Crystal, Symmetry, Method, Imaginary part of the interband dielectric function at 0.5 eV, Imaginary part of the interband dielectric function at 0.75 eV, Imaginary part of the interband dielectric function at 1 eV, Imaginary part of the interband dielectric function at 1.25 eV, Imaginary part of the interband dielectric function at 1.5 eV, Imaginary part of the interband dielectric function at 2 eV
Sc2Ni2Ga, "Cmmm, orthorhombic", DFT (r2SCAN), 59, 43, 28, 24, 27, 16